Formula & Space group & Method & Free path beyond which half of the heat is carried at 300 K by the Boltzmann equation in r2SCAN+U [nm] & Share of the heat-carrying phonons' scattering that is by four-phonon collisions at 300 K by the Boltzmann equation in r2SCAN+U [%] \\
\hline
rutile MnF₂ & P4₂/mnm, #136 & r²SCAN+U & 11.7 & 15.8 \\